Simulation summary

With PET-OMat-S (machine-learned potential), we obtain for tetragonal TiNi₆In (P4/mmm) a cell volume of 98.47 Å³ and a number of formula units Z of 1.